formula  space group  theory  result
MnRu2O6  P-31m  r2SCAN+U  cell volume 96.75 Å³; number of formula units Z 1
ZrHfN2  P-6m2  MACE-MPA-0 (machine-learned potential)  unit cell volume 47.83 Å³; number of formula units Z 1